Computed values

Formula  Space group  Functional  Remark  Result
amorphous antimony-tellurium-selenium (6 at.% Sb, 14 at.% Te and 80 at.% Se)  -  r2SCAN with HSE06's shift  a learned potential made the glass  n(1550 nm) 3.210
CZTS  Ama2, #40  LDA  -  DOS near EF (about ±0.4 eV) 0.295 states/eV per atom; relative energy E_rel (reference: I-42m ordering) 81.70 meV/atom